| Crystal | Space group | Method | Assured electron Fermi-surface complexity factor N_v*K* at the HSE06 level | Assured m*_DOS,e (HSE06) [m_e] | Minimum vertical separation between the two lowest conduction bands near the CBM (HSE06, up to 5 eV) [eV] | Averaged effective mass of the heavier carrier type with the HSE06 hybrid functional [m_e] |
|---|---|---|---|---|---|---|
| LiCdInP₂ | P4̄m2 | HSE06 | 0.9 | 0.10 | 0.67 | 0.40 |